At the r2SCAN meta-GGA level, orthorhombic In$_{3}$RhGa$_{2}$ [Immm] shows a formation energy of -0.16 eV/atom.

At the r2SCAN+U level, orthorhombic iron tungstate [Cmmm] shows a formation energy of -1.96 eV/atom. As measured, FeWO4 (P2/c) has a formation enthalpy of -1155 kJ/mol (298 K).

At the r2SCAN meta-GGA level, monoclinic TiGeRuO$_{6}$ [Pc] shows a formation energy of -2.10 eV/atom.

At the r2SCAN meta-GGA level, cubic Mg$_{3}$Ir$_{2}$Al [Fd-3m] shows a formation energy of -0.60 eV/atom.

According to r2SCAN meta-GGA, orthorhombic Pb$_{2}$CdPtO$_{6}$ [Cmmm] has a formation energy of -0.98 eV/atom.

According to WC, monoclinic Li$_{2}$SrGeS$_{3}$Se [Cm] (remark: doubtful: it includes the strain energy of another functional's geometry) has a formation energy of -1.30 eV/atom.

According to r2SCANh, orthorhombic BaMgS$_{2}$ [Fdd2] has a formation energy of -1.99 eV/atom.

According to r2SCAN+D3(BJ)-ATM, tetragonal Mg$_{2}$Pt$_{2}$ZnIn [P-4m2] has a formation energy of -0.58 eV/atom.

According to GGA-PBEsol, orthorhombic Mn$_{2}$Pt$_{5}$Zn [Pbam] has a formation energy of -0.39 eV/atom.

According to r2SCAN meta-GGA, orthorhombic Sc$_{6}$RuRh$_{5}$ [Cmmm] has a formation energy of -1.02 eV/atom.

At the r2SCAN+D3(BJ) level, a sheet of Pd5SnSe2 [I4/mmm] (1 layer) shows a formation energy of -0.34 eV/atom.

According to r2SCAN meta-GGA, hexagonal Hf$_{5}$CuGe$_{3}$ [P6$_{3}$/mcm] has a formation energy of -0.60 eV/atom.

At the PET-OMat-S+D3(BJ) (machine-learned potential) level, cubic Cs$_{2}$PbBr$_{6}$ [Fm-3m] shows a formation energy of -1.42 eV/atom.

At the TM level, cubic platinum digermanide [Fm-3m] (remark: doubtful: it includes the strain energy of another functional's geometry) shows a formation energy of -0.29 eV/atom.

According to GGA-PBEsol, monoclinic SrPbCdO$_{2}$ICl [Cm] has a formation energy of -1.62 eV/atom.

At the r2SCAN+rVV10 level, triclinic C$_{24}$H$_{28}$Co$_{2}$ [P-1] shows a formation energy of -0.01 eV/atom.